Pd₈CdAu₇Bi₂ intermetallic [Cm, no. 8] by r2SCAN => unit cell volume 621.9 Å³, number of atoms in the cell 36
xenotime ytterbium orthophosphate by r2SCAN => unit cell volume 277.9 Å³, number of atoms in the cell 24, volume per atom 11.58 Å³
SrBiO₃ (strontium bismuth oxide) [C2/m, no. 12] by r2SCAN => unit cell volume (20 atoms) 313.8 Å³
MnFe₃C₄ (manganese iron carbide) [Pmm2, no. 25] by LDA => unit cell volume (Z = 1) 58.47 Å³, volume per atom 7.308 Å³